Q: What does r2SCAN give for Sc2CoSi3 (Cm)?
A: The real part of the dielectric function at 633 nm is -0.56 and the ε″(633 nm) is 23.

Task: estimate the r2SCAN+rVV10 result for HfPt₄Se₉Te (P3m1).
Answer: cell parameter a 3.747 Å, ρ 8.875 g cm⁻³ and nearest-neighbor distance averaged over all atoms 2.558 Å

Q: What does r2SCAN give for a random alloy of Ge0.929Si0.071O2 (P42/mnm)?
A: The mixing energy is 5.7 meV per atom, the mixing enthalpy interaction parameter is 0.258 eV per shared site, the ρ is 6.11 g cm⁻³ and the relative excess volume V^E/V_Vegard is 0.0 %.

Task: estimate the r2SCAN result for Y2PtSn (P21/m).
Answer: elastic tensor component C46 -2.1 GPa

Task: estimate the r2SCAN result for zinc titanium nitride (ZnTiN₂) (I4̄2d) (300 K).
Answer: frequency below which phonons contribute 50% of κL 71 cm-1 and frequency below which phonons contribute 90% of κL 132 cm-1

When unstrained VO2 (low-temperature phase, P21/c) is measured, the highest zone-centre phonon is 710 cm⁻¹ (infrared-active, E perpendicular to a_m, infrared spectroscopy).
Task: estimate the r2SCAN result for paramontroseite vanadium dioxide (Pnma) (biaxially strained by +2% in the (001) plane) (remark: without LO-TO splitting).
Answer: maximum zone-center phonon frequency (no LO-TO splitting) 603 cm-1

Q: What does r2SCAN+rVV10 give for BaCa₂PbI₈ (barium calcium lead iodide) (P2/m)?
A: The E_form is -1.57 eV/atom.

Task: estimate the r2SCAN+rVV10 result for Fr2Hg3Sn2S8 (P-1).
Answer: mean Bader effective charge QB of Fr 0.85 e, mean Bader effective charge QB of Hg 0.53 e, mean Bader effective charge QB of Sn 1.58 e and mean Bader effective charge QB of S -0.81 e

Task: estimate the r2SCAN result for the Ti-V-Fe compound TiVFe₂ (Fm3̄m).
Answer: unscreened Drude plasma frequency ħω_p 5.45 eV, energy of the lowest-lying plasmon 15.61 eV, quasi-static Q_LSPR (−ε1/ε2) at 633 nm 0.01, solar absorptivity of the opaque material 41 %, visible transmittance T_vis at a film thickness of 10 nm 24 % and mean imaginary part of the interband dielectric function from 800 to 2500 nm 32

Q: What does r2SCAN+D4 give for AlB₇N₄P₄ (Cm)?
A: The density of states within about 0.4 eV of the Fermi energy is 0.060 states/eV per atom.

Task: estimate the r2SCAN result for the Fe-Pd-Zn compound Fe₄Pd₁₅Zn (P4/mmm).
Answer: Fe–Pd nearest-neighbor distance 2.68 Å, NN Pd–Pd separation 2.72 Å and Pd–Zn nearest-neighbor distance 2.73 Å

Task: estimate the r2SCAN+rVV10 result for PdPtS₄ (palladium platinum sulfide) (C2/m).
Answer: out-of-plane (⊥ ab) electron effective mass m* 0.33 m_0, electron m* (∥ b) 0.84 m_0 and electron effective mass along a 0.85 m_0

Task: estimate the HSE06 result for Ca3OsN3 (P63/m).
Answer: maximum absolute site-projected moment within Os spheres 0.64 μ_B and maximum absolute site-projected moment within N spheres 0.16 μ_B

Task: estimate the r2SCAN+rVV10 result for CsCoZrSe₃ (cesium cobalt zirconium selenide) (P2₁/m).
Answer: Co–Se nearest-neighbor distance 2.41 Å, Zr–Se nearest-neighbor distance 2.64 Å and Cs–Se nearest-neighbor distance 3.50 Å

Q: What does r2SCAN give for Ni₈N (nickel nitride) (Fm3̄m)?
A: The density of electronic states at εF is 1.18 per eV per atom.

Q: What does r2SCAN+rVV10 give for Sb2TeS5 (Cmcm)?
A: The mean Bader effective charge QB of Sb is 1.32 e, the mean Bader effective charge QB of Te is 1.24 e and the mean Bader effective charge QB of S is -0.78 e.

Task: estimate the r2SCAN result for Ag₅ScF₈ (silver scandium fluoride) (C2).
Answer: optical dielectric constant 3.18, refractive index (RI) 1.78, birefringence δ 0.067, sub-bandgap reflectance 0.079, electronic polarizability αe 20.6 Å³ per formula unit and frequency of the highest polar LO mode 508 cm-1

Task: estimate the r2SCAN+U result for cobalt pyroborate (Co₂B₂O₅) (P1̄) (300 K).
Answer: 3rd-order/2nd-order force ratio in percent for thermal displacements with classical statistics 13, four-phonon scattering as a percentage of all scattering of heat-carrying phonons 9 and percentage contribution of tunneling to thermal conductivity 7

Task: estimate the r2SCAN result for PbZn7Al16O32 (P-43m).
Answer: net magnetic moment μ 0.00 μB per atom

Q: What does r2SCAN+rVV10 give for C₂₈H₁₈N₆O₁₀Zn₂ (P1̄)?
A: The elastic tensor component C45 is 1.3 GPa, the elastic tensor component C46 is 1.8 GPa and the elastic tensor component C56 is 1.4 GPa.

Task: estimate the r2SCAN + SOC result for potassium uranate (K₂UO₄) (I4/mmm).
Answer: undoped Seebeck coefficient at 900 K in the density-of-states scattering model 854 μV/K

Task: estimate the r2SCAN result for the Fe-Co-Pt compound Fe₂CoPt (Fm3̄m).
Answer: largest atomic magnetic moment 3.23 μ_B, magnetisation μ0M 1.99 T, abs((N_↑ − N_↓)/(N_↑ + N_↓)) at EF 75 % and FM stabilisation energy against the most favourable competing order 145.4 meV per magnetic atom

Q: What does r2SCAN with HSE06 band edges give for a Ca vacancy (VCa) in Ca₂MgO₃ (calcium magnesium oxide) (P3̄m1)?
A: The emission FWHM at 300 K for electron capture in charge state -1 is 0.68 eV.

Experiment gives SiC (F-43m) a smallest direct gap of 6.0 eV (cubic, 300 K).
Task: estimate the LC-ωPBE result for 3C-SiC (F-43m).
Answer: calculated smallest valence-to-conduction band gap at the same k-point 11.07 eV